Task: estimate the Boltzmann equation in r²SCAN result for CuAg2AsSe4 (#82).
Answer: mean width of the phonons, as a share of their frequency, at 300 K by the Boltzmann equation in r2SCAN 11.06 %

Q: What does Boltzmann equation in r²SCAN give for Nb2Sr3O7 (#63) (temperature: 300, grain: 20)?
A: The mean width of the phonons, as a share of their frequency, at 300 K by the Boltzmann equation in r2SCAN is 5.33 % and the share of the lattice thermal conductivity that is tunnelling between modes at 300 K by the Boltzmann equation in r2SCAN is 25.20 %.

Q: What does Boltzmann equation in r²SCAN+rVV10 give for ErO4N (#39) (remark: relaxed again to an a axis 6% shorter than its try's)?
A: The mean width of the phonons, as a share of their frequency, at 300 K by the Boltzmann equation in r2SCAN is 8.00 %.

Task: estimate the Boltzmann equation in r²SCAN result for GeRuO4 (#65) (temperature: 300).
Answer: mean width of the phonons, as a share of their frequency, at 300 K by the Boltzmann equation in r2SCAN 0.84 % and share of the lattice thermal conductivity that is tunnelling between modes at 300 K by the Boltzmann equation in r2SCAN 0.51 %

Task: estimate the Boltzmann equation in r²SCAN+rVV10 result for CuC4N2H4Cl2 (C2/m).
Answer: mean width of the phonons, as a share of their frequency, at 300 K by the Boltzmann equation in r2SCAN 6.58 %